Computed values

At the r2SCAN+rVV10 level, SnC2N2Se2 (P-1) (at 1 GPa) shows a largest Sn–ligand distance in the first coordination shell of 2.294 Å and a volumetric strain of -5.382 %.